First-principles data

Within r2SCAN+rVV10 with HSE06 band edges, rhombohedral BaTiF₆(011̄2) on top of hexagonal AcBr₃(112̄0) is found to have a valence band offset ΔE_v (positive if lower in AcBr₃) of -3.16 eV and a conduction band offset ΔE_c (positive if lower in AcBr₃) of -1.45 eV. Within r2SCAN+rVV10 with HSE06 band edges, cubic ZnGa₂O₄(111) on top of monoclinic ScAl₃N₄(010) [wurtzite (11-20)] is found to have a valence band offset ΔE_v (positive if lower in ScAl₃N₄) of -1.27 eV and a conduction band offset ΔE_c (positive if lower in ScAl₃N₄) of -1.89 eV. Within r2SCAN+rVV10 with HSE06 band edges, cubic GaSb(110) on top of monoclinic Cu₂GeS₃(010) is found to have a valence band offset ΔE_v (positive if lower in Cu₂GeS₃) of 0.371 eV and a conduction band offset ΔE_c (positive if lower in Cu₂GeS₃) of -0.245 eV. Within r2SCAN+rVV10 with HSE06 band edges, rock-salt CdO(100) on top of hexagonal ZnO(101̄0) is found to have a valence band offset ΔE_v (positive if lower in ZnO) of -0.0243 eV and a conduction band offset ΔE_c (positive if lower in ZnO) of -1.67 eV. Fm-3m MgO(100) on P42/mnm NiF2(100) was studied in r2SCAN+rVV10 with HSE06 band edges, where its valence band offset ΔE_v (positive if lower in NiF₂) equals 2.05 eV and its conduction band offset ΔE_c (positive if lower in NiF₂) equals 2.75 eV. tetragonal CdZnTe₂(100) [zincblende (110)] on top of cubic ScAuSn(110) was studied in r2SCAN+rVV10 with HSE06 band edges, where its valence band offset ΔE_v (positive if lower in ScAuSn) equals -1.40 eV and its conduction band offset ΔE_c (positive if lower in ScAuSn) equals -0.03 eV. Within r2SCAN+rVV10 with HSE06 band edges, cubic Lu₂O₃(110) on top of cubic CsBr(110) is found to have a valence band offset ΔE_v (positive if lower in CsBr) of 0.42 eV and a conduction band offset ΔE_c (positive if lower in CsBr) of 0.57 eV. Within r2SCAN+rVV10 with HSE06 band edges, chalcopyrite ZnSnSb₂(110) on top of tetragonal InGaSb₂(100) [zincblende (110)] (remark: not checked against measurements) is found to have a valence band offset ΔE_v (positive if lower in InGaSb₂) of -0.01 eV and a conduction band offset ΔE_c (positive if lower in InGaSb₂) of 0.24 eV.